Simulation summary

We ran HSE06 on Mg2HgZn2O5 (space group R3m) and found that its cell volume (hexagonal axes) is 384.7 Å³ and its number of atoms in the cell is 30.